Calculated properties

* NaMnH4 (space group Cmmm, no. 65): DFT-PBE (remark: another spin order may be lower) total magnetic moment 2.83 μB per formula unit
* Sb2SeI (space group R-3m, no. 166): rev-vdW-DF2 total magnetic moment 0.00 μB per formula unit
* CaAuBi (space group F-43m): DFT-r2SCAN total magnetic moment 0.00 μB per formula unit
* La2NiFeSi4 (space group Amm2): N12 (remark: other calculations of this phase find no net moment) total magnetic moment 0.70 μB per formula unit
* YCr3Fe4O12 (space group C2/m): PBE+U (remark: another spin order may be lower) total magnetic moment 3.0 μB per formula unit
* CsMgI3 (space group P63/mmc, no. 194): DFT-r2SCAN total magnetic moment 0.00 μB per formula unit
* Fe3Sn (space group Fm-3m, no. 225): DFT-PBE total magnetic moment 6.50 μB per formula unit
* Al4Mo5ReN12 (space group Amm2, no. 38): DFT-r2SCAN total magnetic moment 0.00 μB per formula unit
* Eu2H3Br (space group P-3m1, no. 164): r²SCAN-L total magnetic moment 14.00 μB per formula unit
* Mg6SnS8 (space group Fm-3m, no. 225): DFT-HSE06 total magnetic moment 0.00 μB per formula unit
* TlAl7P8S32 (space group I-4, no. 82): HSE06+D3 total magnetic moment 0.00 μB per formula unit
* ZnNiWO6 (space group P42nm, no. 102): r²SCAN+U total magnetic moment 0.00 μB per formula unit
* VF3 (space group Im-3, no. 204): DFT-r2SCAN total magnetic moment 2.0 μB per formula unit
* Mn3FeCo4P4 (space group Pm, no. 6): DFT-PBE total magnetic moment 10.76 μB per formula unit
* Fe9Si12B3O40NH8 (space group Cm, no. 8): r²SCAN+U+rVV10 (remark: the magnetic order is undecided) total magnetic moment 36.00 μB per formula unit
* Hf3Cr2C2N3 (space group I4mm): DFT-HSE06 (remark: another spin order may be lower) total magnetic moment 5.66 μB per formula unit
* LaSnTaO6 (space group P312): r²SCAN+rVV10 total magnetic moment 0.00 μB per formula unit
* Ca3Hf2N4 (space group P-3m1, no. 164): DFT-r2SCAN total magnetic moment 0.00 μB per formula unit
* Cs2LuYSi2S8 (space group C2, no. 5): DFT-r2SCAN total magnetic moment 0.00 μB per formula unit
* RuCoCuAl (space group F-43m, no. 216): DFT-PBEsol (remark: another spin order may be lower) total magnetic moment 1.45 μB per formula unit
* Cs2InH3 (space group P63mc, no. 186): DFT-r2SCAN total magnetic moment 0.00 μB per formula unit
* TlMoF4 (space group C2/c): r²SCAN+U total magnetic moment 0.00 μB per formula unit
* Rb2MoHgF6 (space group Fm-3m, no. 225): vdW-DF-cx (remark: another spin order may be lower) total magnetic moment 2.0 μB per formula unit
* CaCoF4 (space group P2/c, no. 13): PBE+U total magnetic moment 0.00 μB per formula unit
* ReP2 (space group Pnnm, no. 58): DFT-PBE total magnetic moment 0.00 μB per formula unit
* TiZnGa2 (space group P4/mmm, no. 123): DFT-r2SCAN total magnetic moment 0.00 μB per formula unit
* CrF3·9H2O (space group R3, no. 146): r²SCAN+U+rVV10 total magnetic moment 3.00 μB per formula unit
* hexagonal RbMgF3: DFT-r2SCAN total magnetic moment 0.00 μB per formula unit
* NbNi3 (space group P21/m): DFT-r2SCAN total magnetic moment 0.00 μB per formula unit
* FeCo4In5 (space group P4/mmm, no. 123): DFT-r2SCAN (remark: the magnetic order is undecided) total magnetic moment 0.00 μB per formula unit
* RbCaI3 (space group Pnma, no. 62): DFT-r2SCAN total magnetic moment 0.00 μB per formula unit
* Tl3CoCl5 (space group P2221, no. 17): r²SCAN+U total magnetic moment 0.00 μB per formula unit